Simulation summary

| Formula | Symmetry | Theory | Calculated lowest direct bandgap [eV] |
|---|---|---|---|
| CoCrO4 | Cmcm | HSE06 | 2.31 |